Computed values

Calculations on interstitial S in Al5As3S3 [Pmm2] with DFT-HSE06 (remark: further charges may be stable) yield a transition level above valence band (0/-2) of 1.92 eV and a transition level below conduction band (0/-2) of 0.38 eV.
Calculations on Zn on the Si site in stannite Cu₂ZnSiS₄ with r2SCAN with HSE06 band edges (remark: further charges may be stable) yield a transition level above valence band (-1/-2) of 1.30 eV and a transition level below conduction band (-1/-2) of 1.24 eV.
Calculations on interstitial H in ScI3 [R-3] with DFT-HSE06 yield a transition level above valence band (+1/-1) of 1.63 eV and a transition level below conduction band (+1/-1) of 1.41 eV.
Calculations on interstitial O in Ca₂SiB₂O₇ [No. 113] with r2SCAN with HSE06 band edges yield a transition level above valence band (+2/+1) of 0.44 eV, a transition level below conduction band (+2/+1) of 7.28 eV, a transition level above valence band (+1/0) of 0.86 eV, a transition level below conduction band (+1/0) of 6.86 eV, a transition level above valence band (0/-1) of 2.39 eV and a transition level below conduction band (0/-1) of 5.34 eV.